Calculations on Zn₃Al (P6₃/mmc) with r²SCAN+rVV10 yield a conventional cell volume (8 atoms) of 119.0 Å³.

With r2SCAN meta-GGA, we obtain for Cs₂SnI₆ double perovskite a conventional cell volume of 1660 Å³ and a number of atoms in the cell of 36.

With r²SCAN+rVV10, we obtain for NaAcTeSe (R3m) a conventional cell volume (hexagonal axes) of 396.7 Å³, a number of formula units Z of 3 and a volume per atom of 33.06 Å³.

With r2SCAN meta-GGA, we obtain for SrPbLa₂Ni₂Ru₂O₁₂ (P1̄) a conventional cell volume (80 atoms) of 971.2 Å³ and a volume per atom of 12.14 Å³.